compound	space group	theory	remark	result
Cu2ICl	P-4m2	WC	-	unit cell volume 90.28 Å³; number of atoms in the cell 4; volume per atom 22.57 Å³
Zn4Se3S	P-43m	PET-OMat-S (machine-learned potential)	-	unit cell volume 181.9 Å³; number of atoms in the cell 8; volume per atom 22.73 Å³
cubic AlAuIrZr	F-43m	HSE12s	-	volume of the unit cell (16 atoms) 269.6 Å³
Ca2Ag3Zn4In	P-4m2	DFT (r2SCAN)	-	unit cell volume (Z = 1) 207.0 Å³
orthorhombic Fe2Pt3	Fdd2	DFT (r2SCAN)	-	cell volume V 578.4 Å³; number of formula units Z 8
trigonal Mn2SSe	P3m1	PW91	not the ground state	conventional cell volume 96.22 Å³; number of formula units Z 1; volume per atom 24.05 Å³
trigonal NbSSe	P3m1	r2SCAN+rVV10	-	unit cell volume (Z = 4) 253.2 Å³; volume per atom 21.10 Å³
RhNi3Cu3	Cm	DFT (r2SCAN)	-	volume of the conventional unit cell (14 atoms) 162.0 Å³
orthorhombic BaGeNi	Pnma	DFT (PBEsol)	-	unit-cell volume (12 atoms) 289.1 Å³
monoclinic C2Ge3Sn5	Cm	DFT (PBE)	-	volume of the unit cell 473.2 Å³; number of atoms in the cell 20
tetragonal SrTe2	I4/mcm	DFT (r2SCAN)	-	unit-cell volume 422.8 Å³; number of atoms in the cell 12
trigonal Al4As2NP	P3m1	DFT (PBEsol)	-	volume of the conventional unit cell 150.7 Å³; number of atoms in the cell 8
Sr2PtSe	R-3m	DFT (PBEsol)	-	cell volume V (hexagonal axes) 346.6 Å³; number of formula units Z 3
tetragonal Ge2HfO6Zr	P4/mmm	SevenNet-0 (machine-learned potential)	-	unit cell volume 139.7 Å³; number of atoms in the cell 10
cubic Co3Fe5	Im-3m	EAM (force field)	-	unit cell volume (16 atoms) 183.2 Å³; volume per atom 11.45 Å³
orthorhombic Cl2FLa	Cmcm	rVV10	-	volume of the conventional unit cell 384.1 Å³; number of atoms in the cell 16; volume per atom 24.00 Å³
CuInOS	C2/m	DFT (r2SCAN)	-	cell volume V (16 atoms) 288.8 Å³; volume per atom 18.05 Å³
Th14SbAs6O7N7	P3	r2SCAN+rVV10	-	volume of the conventional unit cell (Z = 1) 700.7 Å³
trigonal Al2AsB2P3	P3m1	PET-MAD-S 1.6 (machine-learned potential)	-	cell volume (Z = 1) 131.0 Å³; volume per atom 16.37 Å³
rhombohedral BeS2Se3Zn4	R3m	r2SCAN+rVV10	-	unit cell volume (hexagonal axes) 605.7 Å³; number of atoms in the cell 30
tetragonal InNbO6Sr2	P4/mmm	DFT (PBEsol)	-	unit-cell volume (10 atoms) 136.6 Å³
monoclinic B4ReV3	Cm	DFT (PBE)	-	volume of the unit cell (16 atoms) 148.8 Å³
rhombohedral Ge3Si11	R3m	GFN1-xTB (tight binding)	-	unit cell volume (hexagonal axes) 942.6 Å³; number of atoms in the cell 42
rhombohedral Ag4Pt	R-3m	BEEF-vdW	-	volume of the unit cell (hexagonal axes, 15 atoms) 266.3 Å³; volume per atom 17.75 Å³
monoclinic F5FeSn	P21	DFT (PBE)	-	cell volume (14 atoms) 247.2 Å³
cubic CsRbS	F-43m	MS2	-	unit cell volume 506.1 Å³; number of atoms in the cell 12
rhombohedral As5B2Ga2In	R3m	DFT (r2SCAN)	-	unit cell volume (hexagonal axes) 604.2 Å³; number of formula units Z 3
trigonal Hf3Se10Zr2	P-3m1	r2SCAN+rVV10	-	cell volume V 380.8 Å³; number of formula units Z 1
rhombohedral As2Cd2SSr2	R-3m	r2SCAN+rVV10	-	cell volume V (hexagonal axes, 21 atoms) 546.0 Å³
La8Ge5Bi	I-4	DFT (PBEsol)	-	cell volume 807.5 Å³; number of formula units Z 2; volume per atom 28.84 Å³
cubic GaIr2Ti	Fm-3m	DFT-LDA	-	cell volume V (16 atoms) 223.5 Å³
cubic InLiPd2	Fm-3m	PET-OMAD-S (machine-learned potential)	-	cell volume 243.8 Å³; number of formula units Z 4